Computed values

crystal	symmetry	functional	result
CoGa6Rh5	Immm, #71	r²SCAN	rigidity modulus 68.8 GPa; Young's modulus 185 GPa; lateral contraction ratio ν 0.35; theoretical density 10.3 g/cm^3; bulk modulus 199 GPa; elastic anisotropy (universal index) 0.36
BiAs2S4	P1	r2SCAN+rVV10	rigidity modulus 12 GPa; Young's modulus 31 GPa
AlC2InZr4	P-6m2, #187	r²SCAN	rigidity modulus 93.4 GPa; Young's modulus 226 GPa; lateral contraction ratio ν 0.21; theoretical density 6.16 g/cm^3; bulk modulus 129 GPa; elastic anisotropy (universal index) 0.04
Cd4NiTi4	I4/mmm, #139	r²SCAN	rigidity modulus 40 GPa; Young's modulus 106 GPa
CaMg11Zn	C2/m, #12	r²SCAN	rigidity modulus 25.6 GPa; Young's modulus 62.8 GPa; lateral contraction ratio ν 0.23; theoretical density 2.05 g/cm^3; bulk modulus 38.6 GPa; elastic anisotropy (universal index) 0.13
indium antimony telluride (In3SbTe2)	P-3m1, #164	r2SCAN+rVV10	rigidity modulus 26.9 GPa; Young's modulus 69.2 GPa; lateral contraction ratio ν 0.29; theoretical density 6.93 g/cm^3; bulk modulus 54.1 GPa; elastic anisotropy (universal index) 0.34
BaHfTe3	Pnma	r2SCAN+rVV10	rigidity modulus 22.3 GPa; Young's modulus 56.2 GPa; lateral contraction ratio ν 0.26; theoretical density 6.98 g/cm^3; bulk modulus 38.6 GPa; elastic anisotropy (universal index) 0.95
Mg5N8Nb3	R-3m, #166	r²SCAN	rigidity modulus 151 GPa; Young's modulus 364 GPa; lateral contraction ratio ν 0.21; theoretical density 5.12 g/cm^3; bulk modulus 206 GPa; elastic anisotropy (universal index) 0.22